Simulation summary

formula, symmetry, theory, result
PtP2, C2/c, r2SCAN meta-GGA, conventional cell volume 203.3 Å³; number of formula units Z 4; volume per atom 16.94 Å³
monoclinic LiTl₃Ce₂S₆, "C2/m, No. 12", r2SCAN+rVV10, conventional cell volume (24 atoms) 617.5 Å³
trigonal La₁₂Ag₃CuGe₄S₂₈, "P3, No. 143", r2SCANh, conventional cell volume 1114 Å³; number of atoms in the cell 48
Mg2Ag2In, P4/mbm, r2SCAN+SOC, conventional cell volume 197.4 Å³; number of formula units Z 2
orthorhombic LiZrNbAu, "Pmm2, No. 25", SevenNet-l3i5 (machine-learned potential), conventional cell volume 146.6 Å³; number of atoms in the cell 8
rhombohedral Ge₈Te₇Se, "R3m, No. 160", r2SCAN+rVV10, "conventional cell volume (hexagonal axes, 48 atoms) 1285 Å³"
tetragonal Pb₃S₂Se, "I4/mmm, No. 139", GGA-PBEsol, conventional cell volume (Z = 2) 318.2 Å³
BaV2O6·H2O, P212121, vdW-DF3-opt2, conventional cell volume (48 atoms) 643.7 Å³
Ba2MoSnAs4, P-1, r2SCAN meta-GGA, conventional cell volume 1967 Å³; number of atoms in the cell 64
monoclinic VMo₂O₅, "Cc, No. 9", r2SCAN+U, conventional cell volume (Z = 4) 371.2 Å³
orthorhombic InGa₂BP₄, "Imm2, No. 44", PET-OMAD-S (machine-learned potential), conventional cell volume (32 atoms) 606.9 Å³
rhombohedral TiTaC₂, "R3m, No. 160", GGA-PBE, "conventional cell volume (hexagonal axes, Z = 3) 164.3 Å³; volume per atom 13.69 Å³"
trigonal GaInP₂, "P3m1, No. 156", GFN1-xTB (tight binding), conventional cell volume 96.47 Å³; number of formula units Z 1; volume per atom 24.12 Å³
Ag2GaAlO4, Pnnm, PET-OMAD-S (machine-learned potential), conventional cell volume 183.1 Å³; number of formula units Z 2
monoclinic ZnC₂N₂S₂, "C2/m, No. 12", DFT-LDA, conventional cell volume (14 atoms) 223.1 Å³
Cs2KAs, P63/mmc, r2SCAN+rVV10, conventional cell volume 342.6 Å³; number of formula units Z 2